Simulation summary

[r²SCAN+U] trigonal F6InMnMo (P-31c, no. 163), at 300 kelvin: cubic force at classical thermal amplitudes (% of harmonic) = 22, 4ph percentage of the scattering rate of heat-carrying modes = 30, wave-like tunneling share of κL in percent = 38
[r2SCAN] monoclinic Eu2F8K (C2/m, no. 12): magnetization M = 1.00 μB per atom
[r2SCAN] SnB5O7F3 (Cmc21): density of states effective mass for electrons = 10 mₑ, 300 K effective density of conduction-band states NC = 8.3e+20 cm^-3, energy separation to the next conduction band = 0.00 eV, mh = 2.5 mₑ, m*_DOS,h = 3.8 mₑ, VB effective density of states at 300 K = 1.9e+20 cm^-3
[r²SCAN+rVV10] AgSn5Sb4 (I4/mmm): C11 = 94.2 GPa, C12 = 60.5 GPa, C13 = 21.9 GPa, C33 = 133 GPa, C44 = 5.9 GPa, C66 = 59.4 GPa
[HSE06] cubic Br6FLi4Mn (F-43m, no. 216): highest Mn on-site moment magnitude within atom-centered spheres = 4.17 μB
[HSE06] rhombohedral Ir4P4STe3 (R3, no. 146), -1.5% (0001) biaxial strain: strain perpendicular to the (0001) plane = 1.081 %
[r²SCAN+rVV10] orthorhombic BrCaCl3Rb2 (Immm, no. 71): E_form = -2.40 eV atom⁻¹
[r²SCAN+rVV10] rhombohedral Bi3Na3PaSe8 (R-3m, no. 166): magnitude of e²qQ/h at the Bi site = 49.7 MHz, maximum bismuth nuclear quadrupole resonance (NQR) frequency = 8.08 MHz
[HSE06] 4H-SiC (P63mc), Cl on C's site next to Ga on Si's site: binding energy of the complex (positive if bound) for Cl(C)^{3+} + Ga(Si)^{-} → (Cl(C)–Ga(Si))^{2+} = 2.09 eV, binding energy of the complex (positive if bound) for Cl(C)^{2+} + Ga(Si)^{-} → (Cl(C)–Ga(Si))^{+} = 1.69 eV, binding energy of the complex (positive if bound) for Cl(C)^{+} + Ga(Si)^{-} → (Cl(C)–Ga(Si))^{0} = 1.37 eV, binding energy of the complex (positive if bound) for Cl(C)^{0} + Ga(Si)^{-} → (Cl(C)–Ga(Si))^{-} = 0.89 eV, binding energy of the complex (positive if bound) for Cl(C)^{-} + Ga(Si)^{-} → (Cl(C)–Ga(Si))^{2-} = 0.60 eV
[r2SCAN] orthorhombic BO5Ti2 (Cmcm, no. 63): theoretical density = 3.74 g cm⁻³, E_hull (compound itself excluded from the hull) = 88 meV/atom, cohesive energy of the solid = 6.68 eV atom⁻¹, total density of states (TDOS) at EF = 0.28 per eV per atom
[r²SCAN+D3(BJ)] K2HOCl (P21/m): ⟨ε∞⟩ = 2.276, directionally averaged long-wavelength refractive index = 1.509
[r²SCAN+rVV10] rhombohedral ScTe2Y (R3m, no. 160): ħω_p = 1.71 eV, square root of the mean-square Fermi velocity = 2.77 ×10⁵ m/s, bulk resistivity × electron mean free path = 51.0 ×10⁻¹⁶ Ω m², lowest plasma frequency ωp = 1.51 eV, largest intraband plasma frequency = 1.80 eV, resistivity–mean free path product along the best axis = 49.7 ×10⁻¹⁶ Ω m²
[r2SCAN] tetragonal PuSe2 (plutonium diselenide) (P4/nmm, no. 129): Pu 6d projected DOS at the Fermi level (states/eV per Pu atom) = 0.068, Pu 5f projected DOS at the Fermi level (states/eV per Pu atom) = 1.44, Se 4p projected DOS at the Fermi level (states/eV per Se atom) = 0.16
[PBEsol+D3] cubic As4GeS8 (F-43m, no. 216), at p = 4.5 GPa: strong optical absorption onset E_onset at 10 μm⁻¹ = 1.519 eV, reflectivity at 589 nm = 39.13 %, refractive index at 589 nm = 4.274, 589 nm extinction coefficient = 0.520, refractive index at 193 nm = 1.337, 193 nm extinction coefficient = 2.377
[r²SCAN with spin–orbit coupling] orthorhombic InP3Si (Pnma, no. 62), CB electrons (remark: The undoped crystal's own electrons and holes change the coefficient by 10 μV/K or more up to 10¹⁸ per cm³ at 300 K, up to 10¹⁹ at 600 K and up to 10²⁰ at 900 K, and the second set's often at heavier doping and lower temperature too. Those values hang on the gap, and on giving electrons and holes the same relaxation time. r2SCAN usually makes a gap too narrow. HSE06 gives these bands a gap of 0.50 eV): peak τ-scaled power factor σS²/τ at 300 K = 10 ×10¹⁰ W/(m K² s), peak τ-scaled power factor σS²/τ at 600 K = 31 ×10¹⁰ W/(m K² s), peak τ-scaled power factor σS²/τ at 900 K = 50 ×10¹⁰ W/(m K² s)
[r2SCAN] half-Heusler RhSbZr (1 1 0): specific surface energy = 1.70 J/m2
[LDA] InAg6Al (P-6m2): density of states N(E) averaged over approximately EF ± 0.2 eV = 0.306 states/eV per atom
[r²SCAN+U+rVV10] tetragonal Cl5I2Mn2Rb3 (I4/mmm, no. 139): magnetization M = 0.00 μB per atom
[r2SCAN] orthorhombic InLa2Si (Amm2, no. 38): shortest Si–Si distance = 2.51 angstrom, shortest In–In distance = 2.84 angstrom, first-neighbor distance r(La–Si) = 3.17 angstrom, first-neighbor distance r(La–In) = 3.26 angstrom
[r²SCAN+rVV10] BaCdInBi2 (I-4m2), (105) surface: specific surface energy = 0.36 J/m2
[r²SCAN+rVV10] a-Si-Ca-Al-O-N (cation ratio Si:Ca:Al = 62:22:16, N/(N+O) = 0.59) (remark: a learned potential made the glass): density (d) = 2.936 g cm⁻³, Young's modulus of elasticity = 139.386 GPa, mean cationic coordination number ⟨CN⟩ = 4.487, average bond distance = 1.953 angstrom, formation energy E_f = -1.978 eV atom⁻¹
[r²SCAN+rVV10] monoclinic Br6LiSe2 (C2/m, no. 12): E_form = -0.43 eV atom⁻¹
[r2SCAN] tetragonal As2MnSr (I4/mmm, no. 139), at p = 1.5 GPa: maximum local spin moment = 3.589 μB
[r²SCAN+rVV10] hexagonal RhSnYb (P-62m, no. 189): magnetization M = 0.00 μB per atom